First-principles data

Calculations on cubic TiFe$_{4}$Zn (space group #216) (-0.8% biaxial strain in the (110) plane) with DFT-PBEsol (remark: doubtful) yield a density ρ of 7.905 g/cc, a mean NN distance of 2.436 Å, a shortest Fe–X distance (X in the first shell) of 2.296 Å, a largest Fe–ligand distance in the first coordination shell of 2.359 Å and an ε$_{⊥}$ (normal to the (110) plane) of 0.598 %.
With r2SCAN+rVV10, we obtain for triclinic LaCu$_{3}$O$_{2}$(CO$_{3}$) (space group #2) a density ρ of 5.64 g/cc, an E$_{compound}$ − E$_{competing}$ phases of 59 meV/atom and a cohesive energy per atom of 5.52 eV atom⁻¹.
With DFT (r2SCAN), we obtain for trigonal CdPbTeO$_{6}$ (space group #149) a density ρ of 7.724 g/cc, a mean NN distance of 2.007 Å, a unit-cell edge length a of 5.424 Å, a c of 4.584 Å and an average Cd-site bond length (6 nearest neighbors) of 2.236 Å.
With DFT (r2SCAN), we obtain for tetragonal Ti$_{2}$CrCu (space group #123) a density ρ of 6.06 g/cc.
With DFT (r2SCAN), we obtain for tetragonal Fe$_{4}$CuZn$_{4}$ (space group #139) a density ρ of 8.07 g/cc.
Calculations on LaZrSbO6 (space group P312) (no spin) with DFT (r2SCAN) yield a density ρ of 5.69 g/cc and a cohesive energy per atom of 6.15 eV atom⁻¹.
With r2SCAN+rVV10, we obtain for a-(Zr$_{0.67}$Ti$_{0.33}$)O$_{2}$ (remark: a learned potential made the glass) a density ρ of 5.027 g/cc, a Young's modulus E of 135.132 GPa, a mean cationic coordination number ⟨CN⟩ of 6.270, an avg. bond length of 2.077 Å and a formation energy relative to the pure elements of -3.543 eV atom⁻¹.
Calculations on an amorphous solid of 80.0% TeO2, 5.0% Li2O, 15.0% Nb2O5 by moles with r2SCAN+rVV10 (remark: a learned potential made the glass) yield a density ρ of 5.10 g/cc.